First-principles data

Calculations on Cu (R-3m) with DFT (r2SCAN) (remark: doubtful: the k-mesh, or the interpolation on it, may be too coarse) yield a thermal expansion coefficient across the c axis at 300 K of 14.04 10⁻⁶/K and a thermal expansion coefficient along the c axis at 300 K of 15.19 10⁻⁶/K. Measurements on Cu (Fm-3m) find a linear thermal expansion coefficient of 16.5 10⁻⁶/K (wire). Measurements on Cu (fcc, Fm-3m) find a linear thermal expansion coefficient of 16.6 10⁻⁶/K (293 K).